First-principles data

## anti-CdI2-type Ag$_{2}$F
DFT (PBEsol) results
unit-cell volume (Z = 1): 42.98 Å³

## YBiFe2O6 (space group R3)
r2SCAN+U results
volume of the unit cell (hexagonal axes): 361.2 Å³
number of atoms in the cell: 30

## La2Au6Sn (space group P-3m1)
DFT (r2SCAN) results
volume of the unit cell: 203.9 Å³
number of formula units Z: 1

## SnO$_{2}$ (space group R32)
DFT (PBEsol) results
conventional cell volume (hexagonal axes): 695.9 Å³
number of formula units Z: 9

## NiCuAl$_{2}$ (space group R3m)
EAM (force field) results
remark: doubtful: it relaxed to a cell whose proportions differ from the given one's by over 8%
cell volume V (hexagonal axes): 169.3 Å³
number of formula units Z: 3

## MnNi3 (space group P4/mmm)
DFT (PBEsol) results
unit cell volume: 43.26 Å³
number of atoms in the cell: 4
volume per atom: 10.81 Å³

## wurtzite SiGe
DFT (LDA) results
unit cell volume: 83.30 Å³
number of formula units Z: 2
volume per atom: 20.82 Å³

## Y$_{3}$Rh$_{2}$Sb$_{3}$ (space group C2/m)
DFT (r2SCAN) results
unit cell volume: 757.8 Å³
number of atoms in the cell: 32

## YAgSe$_{2}$ (space group C2/m)
DFT (PBEsol) results
conventional cell volume (16 atoms): 397.0 Å³

## C$_{9}$H$_{9}$ClN$_{4}$O (space group P$\bar{1}$)
r2SCAN+rVV10 results
conventional cell volume (Z = 2): 458.4 Å³

## BiAsTeSe2 (space group R3m)
r2SCAN+rVV10 results
unit cell volume (hexagonal axes, Z = 3): 416.6 Å³

## Mn$_{3}$GeC (space group R$\bar{3}$m)
DFT (PBE) results
volume of the unit cell (hexagonal axes, Z = 3): 167.8 Å³

## SrLaZnSbO$_{6}$ (space group Pc)
DFT (r2SCAN) results
unit-cell volume: 256.4 Å³
number of formula units Z: 2
volume per atom: 12.82 Å³

## Cs$_{2}$Zn$_{3}$N$_{2}$O (space group P6/mmm)
DFT (PBE) results
unit cell volume (Z = 1): 248.4 Å³

## dolomite-type SrB$_{2}$SnO$_{6}$
PET-MAD-S 1.6 (machine-learned potential) results
unit cell volume (hexagonal axes, Z = 3): 357.0 Å³

## CdHg$_{5}$S$_{4}$Se$_{2}$ (space group P1)
rVV10 results
unit cell volume: 307.4 Å³
number of atoms in the cell: 12